Calculated properties

[rev-vdW-DF2] 1T-hafnium disulfide (P3̄m1): V/N = 22.1 Å³ per atom